Crystal & Symmetry & Functional & Remark & Result \\
\hline
RuAsP & Pmn2$_{1}$, No. 31 & DFT (r2SCAN) & signs depend on the cell's orientation & 33 component of the linear electro-optic tensor r -0.93 pm/V; 13 component of the linear electro-optic tensor r -0.82 pm/V; 23 component of the linear electro-optic tensor r -0.65 pm/V; 51 component of the linear electro-optic tensor r -0.42 pm/V; 42 component of the linear electro-optic tensor r -0.18 pm/V \\
TiZr$_{2}$Pb$_{3}$O$_{9}$ & Cm, No. 8 & DFT (r2SCAN) & signs depend on the cell's orientation & 53 component of the linear electro-optic tensor r 10.6 pm/V; 11 component of the linear electro-optic tensor r 10.0 pm/V; 33 component of the linear electro-optic tensor r -8.08 pm/V; 23 component of the linear electro-optic tensor r -5.60 pm/V; 42 component of the linear electro-optic tensor r -5.02 pm/V; 31 component of the linear electro-optic tensor r 4.03 pm/V \\
SnBi$_{12}$O$_{20}$ & I23, No. 197 & DFT (r2SCAN) & signs depend on the cell's orientation & 41 component of the linear electro-optic tensor r 2.52 pm/V \\
AlSrSi$_{5}$O$_{2}$N$_{7}$ & P1, No. 1 & DFT (r2SCAN) & signs depend on the cell's orientation & 63 component of the linear electro-optic tensor r 0.83 pm/V; 31 component of the linear electro-optic tensor r 0.69 pm/V; 32 component of the linear electro-optic tensor r -0.62 pm/V; 61 component of the linear electro-optic tensor r -0.61 pm/V; 52 component of the linear electro-optic tensor r 0.43 pm/V; 42 component of the linear electro-optic tensor r 0.42 pm/V \\
AlInCu$_{2}$S$_{4}$ & I-4, No. 82 & DFT (r2SCAN) & signs depend on the cell's orientation & 51 component of the linear electro-optic tensor r 1.21 pm/V; 13 component of the linear electro-optic tensor r 1.13 pm/V; 41 component of the linear electro-optic tensor r 1.03 pm/V; 63 component of the linear electro-optic tensor r 0.98 pm/V \\
Ti$_{3}$O$_{3}$N$_{2}$ & Cm, No. 8 & DFT (r2SCAN) & signs depend on the cell's orientation & 42 component of the linear electro-optic tensor r 1.65 pm/V; 13 component of the linear electro-optic tensor r 1.15 pm/V; 31 component of the linear electro-optic tensor r -1.12 pm/V; 51 component of the linear electro-optic tensor r 0.78 pm/V \\
BaInBF$_{6}$ & P1, No. 1 & DFT (r2SCAN) & signs depend on the cell's orientation & 33 component of the linear electro-optic tensor r -5.43 pm/V; 21 component of the linear electro-optic tensor r -1.92 pm/V; 31 component of the linear electro-optic tensor r 1.55 pm/V; 32 component of the linear electro-optic tensor r -1.51 pm/V; 22 component of the linear electro-optic tensor r 1.25 pm/V; 12 component of the linear electro-optic tensor r 1.04 pm/V \\
zinc silicate phase II & - & DFT (r2SCAN) & signs depend on the cell's orientation & 63 component of the linear electro-optic tensor r -0.18 pm/V; 41 component of the linear electro-optic tensor r -0.01 pm/V \\
ZnMgS$_{2}$ & Cm, No. 8 & DFT (r2SCAN) & signs depend on the cell's orientation & 11 component of the linear electro-optic tensor r -0.98 pm/V; 23 component of the linear electro-optic tensor r 0.91 pm/V; 42 component of the linear electro-optic tensor r 0.72 pm/V; 21 component of the linear electro-optic tensor r 0.52 pm/V; 31 component of the linear electro-optic tensor r 0.49 pm/V; 53 component of the linear electro-optic tensor r 0.48 pm/V \\
ZrNbP$_{3}$O$_{12}$ & R3c, No. 161 & DFT (r2SCAN) & signs depend on the cell's orientation & 33 component of the linear electro-optic tensor r 2.71 pm/V; 22 component of the linear electro-optic tensor r -0.94 pm/V; 13 component of the linear electro-optic tensor r -0.51 pm/V; 51 component of the linear electro-optic tensor r 0.08 pm/V \\
melilite-type strontium zinc silicate & - & DFT (r2SCAN) & signs depend on the cell's orientation & 41 component of the linear electro-optic tensor r 0.56 pm/V; 63 component of the linear electro-optic tensor r 0.23 pm/V \\
NbScMg$_{2}$O$_{6}$ & R3, No. 146 & DFT (r2SCAN) & signs depend on the cell's orientation & 33 component of the linear electro-optic tensor r 13.3 pm/V; 51 component of the linear electro-optic tensor r 2.71 pm/V; 22 component of the linear electro-optic tensor r -2.10 pm/V; 13 component of the linear electro-optic tensor r 1.69 pm/V; 11 component of the linear electro-optic tensor r 1.06 pm/V; 41 component of the linear electro-optic tensor r 0.24 pm/V \\
SrAsO$_{3}$ & P1, No. 1 & DFT (r2SCAN) & signs depend on the cell's orientation & 21 component of the linear electro-optic tensor r 0.25 pm/V; 12 component of the linear electro-optic tensor r 0.23 pm/V; 13 component of the linear electro-optic tensor r -0.21 pm/V; 42 component of the linear electro-optic tensor r 0.21 pm/V; 53 component of the linear electro-optic tensor r -0.11 pm/V; 61 component of the linear electro-optic tensor r -0.01 pm/V \\
aluminum thiophosphate & P-42c, No. 112 & r²SCAN and r²SCAN+rVV10 & signs depend on the cell's orientation & 41 component of the linear electro-optic tensor r -2.02 pm/V; 63 component of the linear electro-optic tensor r -1.52 pm/V \\
MoWSeS$_{3}$ & P-6m2, No. 187 & r²SCAN and r²SCAN+rVV10 & signs depend on the cell's orientation & 22 component of the linear electro-optic tensor r 0.24 pm/V \\
Ta3SBr7 & Cm & r²SCAN and r²SCAN+rVV10 & signs depend on the cell's orientation & 23 component of the linear electro-optic tensor r 0.87 pm/V; 53 component of the linear electro-optic tensor r 0.76 pm/V; 62 component of the linear electro-optic tensor r -0.12 pm/V; 21 component of the linear electro-optic tensor r -0.05 pm/V \\
germanium(II) oxide & Pmn2$_{1}$, No. 31 & r²SCAN and r²SCAN+rVV10 & signs depend on the cell's orientation & 33 component of the linear electro-optic tensor r -4.32 pm/V; 23 component of the linear electro-optic tensor r -3.06 pm/V; 42 component of the linear electro-optic tensor r -2.49 pm/V; 13 component of the linear electro-optic tensor r -0.92 pm/V; 51 component of the linear electro-optic tensor r 0.68 pm/V \\
Al2SiTe & I-42d & r²SCAN and r²SCAN+rVV10 & signs depend on the cell's orientation & 63 component of the linear electro-optic tensor r 2.36 pm/V; 41 component of the linear electro-optic tensor r 2.27 pm/V \\
V$_{5}$Tl$_{3}$O$_{14}$ & P31m, No. 157 & DFT (r2SCAN) & signs depend on the cell's orientation & 51 component of the linear electro-optic tensor r 10.9 pm/V; 13 component of the linear electro-optic tensor r 4.03 pm/V; 33 component of the linear electro-optic tensor r -3.82 pm/V; 11 component of the linear electro-optic tensor r 1.46 pm/V \\
K3Na2LiTeO6 & Cc & DFT (r2SCAN) & signs depend on the cell's orientation & 53 component of the linear electro-optic tensor r -0.87 pm/V; 11 component of the linear electro-optic tensor r -0.74 pm/V; 31 component of the linear electro-optic tensor r -0.49 pm/V; 51 component of the linear electro-optic tensor r 0.37 pm/V; 42 component of the linear electro-optic tensor r 0.35 pm/V; 21 component of the linear electro-optic tensor r -0.12 pm/V \\